Calculated properties

DFT-r2SCAN gives CsSbTeO₆ in No. 149 a mean Bader charge (Cs) of 0.93 e, a mean Bader charge (Sb) of 3.03 e, a mean Bader charge (Te) of 3.38 e and a mean Bader charge (O) of -1.22 e.